La4SbTe7 (space group P-4m2, No. 115) was studied in r2SCAN+rVV10, where its real dielectric function ε1(633 nm) equals 6.4 and its imaginary dielectric function ε2(633 nm) equals 3.8.

Within r2SCAN+rVV10, francium copper bromide (Fr3Cu2Br7) (space group I4/mmm, No. 139) is found to have a real dielectric function ε1(633 nm) of 0.47 and an imaginary dielectric function ε2(633 nm) of 1.1.

the Sc-Mg-Al compound Sc2MgAl (space group Fm-3m, No. 225) was studied in r2SCAN meta-GGA, where its real dielectric function ε1(633 nm) equals -2.6 and its imaginary dielectric function ε2(633 nm) equals 21.

Within r2SCAN meta-GGA, Ba3Pt3Sn (space group Cmcm) is found to have a real dielectric function ε1(633 nm) of 1.7 and an imaginary dielectric function ε2(633 nm) of 14.

palladium rhodium telluride (PdRhTe3) (space group Cmc21, No. 36) was studied in r2SCAN meta-GGA, where its real dielectric function ε1(633 nm) equals 3.9 and its imaginary dielectric function ε2(633 nm) equals 18.

Within r2SCAN+rVV10, the Ca-La-Ru compound Ca2LaRu (space group Cmcm, No. 63) is found to have a real dielectric function ε1(633 nm) of -1.4 and an imaginary dielectric function ε2(633 nm) of 16.

NiAu3 (space group P4/mmm) was studied in r2SCAN meta-GGA, where its real dielectric function ε1(633 nm) equals -11 and its imaginary dielectric function ε2(633 nm) equals 16.

Within r2SCAN meta-GGA, the Ba-Au compound Ba3Au2 (space group P-3m1, No. 164) is found to have a real dielectric function ε1(633 nm) of -5.9 and an imaginary dielectric function ε2(633 nm) of 6.7.